First-principles data

Cr3Si-type Mo<sub>3</sub>Al (at 12 GPa) was studied in EAM (force field), where its cell volume per atom equals 16 A^3/atom.